DFT results

## Cd0.75Mg0.25GeAs2 in I-42d, random alloy
r2SCAN+rVV10 results
mean Cd–As NN distance: 2.64 Å
mean Mg–As NN distance: 2.60 Å

## K3NbO(PO4)2 in P21/c, No. 14
r2SCAN shifted to the HSE06 gap results
zero-frequency electronic refractive index: 1.68
high-frequency dielectric constant: 2.81
refractive index at 589 nm: 1.70
optical anisotropy Δn in the long-wavelength limit: 0.024
optical anisotropy Δn (589 nm): 0.022
reciprocal dispersive power: 40

## Ta2W3 in R-3m
EAM (force field) results
lowest q = 0 optical phonon frequency ν_opt (minus sign if imaginary): 129.7 cm⁻¹

## tetragonal TiAl (001)/tetragonal CdSiAs2 (110)
r2SCAN+rVV10 results
remark: this method failed a lab check: work of separation
work of separation W_sep: 3.14 J m-2

## half-Heusler ZrNiGe in F-43m, No. 216, -1.5% biaxial strain in the (001) plane
GW (G0W0 from HSE06) results
calculated min. direct gap: 1.889 eV

## Au2Ga2S3Te in C2
DFT-LDA results
remark: doubtful
hole effective mass mh* harmonically averaged over directions: 0.466 m0

## TlAgHgF6 (thallium silver mercury fluoride) in P42nm, No. 102
r²SCAN results
abs. cross section per particle volume (small sphere in water, 400–700 nm): 4.0 μm²/μm³
abs. cross section per particle volume (small sphere in water, 700–1350 nm): 2.0 μm²/μm³

## Zr2TiNi3PdAs4 in Pm, electrons
r2SCAN + SOC results
remark: The undoped crystal's own electrons and holes change the coefficient by 10 μV/K or more up to 10²¹ per cm³ at 300 K, up to 10²¹ at 600 K and up to 10²¹ at 900 K, and the second set's often at heavier doping and lower temperature too. Those values hang on the overlap, and on giving electrons and holes the same relaxation time. r2SCAN can close a real gap. HSE06 gives these bands no gap
Seebeck coefficient at 600 K and a carrier concentration of 1e+18 cm⁻³: -10 μV K⁻¹
Seebeck coefficient at 600 K and a carrier concentration of 1e+19 cm⁻³: -10 μV K⁻¹
Seebeck coefficient at 600 K and a carrier concentration of 1e+20 cm⁻³: -17 μV K⁻¹
Seebeck coefficient at 600 K and a carrier concentration of 1e+21 cm⁻³: -62 μV K⁻¹

## Cu3OF5 in Pc
r2SCAN shifted to the HSE06 gap results
zero-frequency electronic refractive index: 2.34
high-frequency dielectric constant: 5.45
refractive index at 589 nm: 3.24
optical anisotropy Δn in the long-wavelength limit: 0.133
optical anisotropy Δn (589 nm): 0.300
E_onset (direct absorption, α = 1/μm): 2.15 eV

## CsCl-type TiOs
r2SCAN+DMFT at 600 K with a fixed double counting, paramagnetic results
DMFT-calculated electronic gap of the paramagnet: 0.0 eV
DMFT mass enhancement 1/Z: 1.10
Sommerfeld constant per formula unit calculated within DMFT: 0.8 mJ/(mol K²)
largest equal-time local moment ⟨m_z²⟩^(1/2) from dynamical mean-field theory (DMFT): 1.53 μ_B
largest long-time local moment (z component, paramagnetic DMFT): 0.00 μ_B
measured: band gap = 0 eV (B2, a metal, no gap)

## Ba2SrSn2Sb4 in C2/m
r2SCAN+rVV10 results
stiffness matrix element C46: -3.5 GPa

## intermetallic V2WCr3 in Cmmm, No. 65
r²SCAN results
real part of the dielectric function at 633 nm: 18
dielectric loss factor ε″ at 633 nm wavelength: 31

## strontium zincate in R-3m, No. 166, at 300 K
r²SCAN results
median mean free path of heat-carrying phonons: 48 nm
median vg (heat carriers): 2.6 km/s
median lifetime of heat-carrying phonons: 16 ps

## Ca3AlBi3 in Cmce
r2SCAN+rVV10 results
E_above_hull: 29 meV per atom
crystal binding energy relative to isolated atoms: 3.39 eV atom⁻¹
mass density: 5.77 g/cc
E_form (SOC): -0.784 eV atom⁻¹

## Ga2Al3As3Sb2 in Imm2, +3% biaxial strain in the (001) plane
GGA-PBEsol results
lowest q = 0 optical phonon frequency ν_opt (minus sign if imaginary): 51.27 cm⁻¹

## TiNi2Ga on SiGe(001)
r²SCAN results
interface energy: 0.47 J m-2

## ScAlN2 in Pmc21, holes
r2SCAN + SOC results
Seebeck coefficient at 300 K and a carrier concentration of 1e+18 cm⁻³: 544 μV K⁻¹
Seebeck coefficient at 300 K and a carrier concentration of 1e+19 cm⁻³: 347 μV K⁻¹
Seebeck coefficient at 300 K and a carrier concentration of 1e+20 cm⁻³: 167 μV K⁻¹
Seebeck coefficient at 300 K and a carrier concentration of 1e+21 cm⁻³: 87 μV K⁻¹

## Cu2BeGeS4 in I-4, No. 82, bands: hse06, direction: fastest, kelvin: 300, field: 100, length: 50
ensemble Monte Carlo (on r2SCAN's valleys corrected by HSE06) results
peak electron drift velocity: 0.821 10⁷ cm/s
field strength at which the electron drift velocity rises to 90% of its maximum: 86 kV/cm
(v_peak − vd(2E_peak))/v_peak for electrons: 10 %
v_drift (electrons, F = 100 kV/cm): 0.78 10⁷ cm/s
average electron energy at 100 kV/cm: 0.083 eV
electron ⟨v⟩ over the first 50 nm travelled at F = 100 kV/cm: 0.77 10⁷ cm/s

## ZrTi3N (zirconium titanium nitride) in Pm-3m, No. 221
r²SCAN results
unscreened Drude plasma frequency ħω_p: 4.08 eV
position of the lowest plasmon resonance: 12.95 eV
solar absorptivity of the opaque material: 41 %
visible light transmission (VLT) through a 10 nm film: 20 %
mean interband ε″ (800–2500 nm): 36

## rhombohedral Bi in R-3m, -0.8% biaxial strain in the (11-20) plane
r²SCAN results
lowest q = 0 optical phonon frequency ν_opt (minus sign if imaginary): 85.94 cm⁻¹

## Ba3ZnTiWO9 in P63mc, No. 186
r²SCAN results
remark: signs depend on the cell's orientation
electronic contribution to the Pockels coefficient r33: 0.39 pm/V
electronic contribution to the Pockels coefficient r51: -0.22 pm/V
electronic contribution to the Pockels coefficient r13: -0.22 pm/V

## Y2FeIr4P3 (yttrium iron iridium phosphide) in P-4m2, No. 115
r²SCAN results
compression modulus: 203 GPa

## MgCd3SeSTe2 in Pm, No. 6
GGA-PBEsol results
vL (polycrystal): 3.585 km/s
transverse sound velocity vt of the polycrystalline aggregate: 1.681 km/s
θD^el: 182.0 K

## LiMo2O5(AsO4) in Pmmn, No. 59, conduction electrons
r2SCAN + SOC results
Seebeck coefficient at 600 K and a carrier concentration of 1e+18 cm⁻³: -737 μV K⁻¹
Seebeck coefficient at 600 K and a carrier concentration of 1e+19 cm⁻³: -539 μV K⁻¹
Seebeck coefficient at 600 K and a carrier concentration of 1e+20 cm⁻³: -341 μV K⁻¹
Seebeck coefficient at 600 K and a carrier concentration of 1e+21 cm⁻³: -149 μV K⁻¹